Simulation summary

## SrHfF6 [Fm-3m]
r²SCAN results
unit-cell volume (Z = 4): 690.1 Å³
volume per atom: 21.57 Å³

## β-HgS [F-43m]
DFT-LDA results
unit-cell volume (Z = 4): 198.3 Å³

## MgTiO3 [R32]
GGA-PBEsol results
unit-cell volume (hexagonal axes, 30 atoms): 304.8 Å³

## Lu3Tl2AsTe4 [R-3m, #166]
r2SCAN+rVV10 results
unit-cell volume (hexagonal axes): 918.6 Å³
number of atoms in the cell: 30

## RhLi4F7 [F-43m, #216]
r²SCAN results
unit-cell volume: 576.5 Å³
number of formula units Z: 4

## ZrCrCN [R3m, #160]
PET-OMat-S (machine-learned potential) results
remark: not the ground state
unit-cell volume (hexagonal axes, 12 atoms): 129.3 Å³

## gallium vanadate (GaVO4) [P2/c, #13]
r²SCAN results
unit-cell volume: 115.4 Å³
number of formula units Z: 2

## rock-salt scandium antimonide [Fm-3m, #225]
r2SCAN+rVV10 results
unit-cell volume (Z = 4): 201.2 Å³

## ZnAuLa2Si2 [P-6m2, #187]
GGA-PBEsol results
unit-cell volume (Z = 1): 134.2 Å³
volume per atom: 22.36 Å³

## Hg4SrAs2 [R-3m]
LAK results
unit-cell volume (hexagonal axes, Z = 3): 589.3 Å³

## TiHfPb2O6 [P4mm, #99]
r²SCAN results
unit-cell volume (10 atoms): 135.6 Å³
volume per atom: 13.56 Å³

## half-Heusler PdErSb
SCAN results
unit-cell volume (12 atoms): 269.9 Å³
volume per atom: 22.49 Å³

## Au2Ge [Fm-3m, #225]
GGA-PBEsol results
unit-cell volume (Z = 4): 228.7 Å³

## Pb2Ge3Se5 [R-3m, #166]
r2SCAN+rVV10 results
unit-cell volume (hexagonal axes): 737.6 Å³
number of formula units Z: 3

## TaNb2TiC4 [Pmmm, #47]
GGA-PBEsol results
unit-cell volume: 85.93 Å³
number of formula units Z: 1

## Ce2PO2 [P-3m1, #164]
r²SCAN results
unit-cell volume: 91.60 Å³
number of formula units Z: 1

## Al2AuCr [Fm-3m, #225]
r²SCAN results
unit-cell volume (Z = 4): 248.0 Å³
volume per atom: 15.50 Å³

## La3RhPd2 [Cmmm]
r²SCAN results
unit-cell volume (24 atoms): 577.9 Å³

## CoAg7 [I4/mmm]
r²SCAN results
remark: not the ground state
unit-cell volume (16 atoms): 267.3 Å³
volume per atom: 16.70 Å³

## AlSc3N4 [R-3m, #166]
SevenNet-l3i5 (machine-learned potential) results
unit-cell volume (hexagonal axes): 258.0 Å³
number of formula units Z: 3
volume per atom: 10.75 Å³

## Ho6P5 [C2/m]
r2SCAN+rVV10 results
unit-cell volume: 519.4 Å³
number of atoms in the cell: 22

## Bi3Au3Te5Se [Cm, #8]
HSE results
remark: doubtful: the cells may differ in a second way, such as a distortion that only some of them made, so their differences needn't come from the stated change
unit-cell volume (24 atoms): 741.9 Å³

## Ti2Ba2CsF11 [I-4m2, #119]
r2SCAN+U results
unit-cell volume: 571.5 Å³
number of formula units Z: 2
volume per atom: 17.86 Å³

## magnesium aluminate (MgAl2O4) [R3m, #160]
r²SCAN results
unit-cell volume (hexagonal axes): 1584 Å³
number of atoms in the cell: 168

## ZrPd5Ge [P4/mmm]
r²SCAN results
unit-cell volume: 112.9 Å³
number of formula units Z: 1

## Sn3Sr2BaO9 [P4/mmm, #123]
AM05 results
unit-cell volume (Z = 1): 208.9 Å³

## VCo [Pm-3m, #221]
r²SCAN results
unit-cell volume: 24.10 Å³
number of atoms in the cell: 2
volume per atom: 12.05 Å³

## MgLaPd4In2 [R-3m]
r²SCAN results
unit-cell volume (hexagonal axes, 24 atoms): 469.9 Å³

## Sn2Ba2Sb3 [C2/m, #12]
r2SCAN+rVV10 results
unit-cell volume: 995.7 Å³
number of atoms in the cell: 28

## BeC4O [P3m1, #156]
GGA-PBE results
unit-cell volume: 37.26 Å³
number of atoms in the cell: 6

## Rb2PNO6 [Pm, #6]
AM05 results
unit-cell volume: 199.1 Å³
number of atoms in the cell: 10

## α′-FeCo
GGA-PBEsol results
unit-cell volume: 21.93 Å³
number of atoms in the cell: 2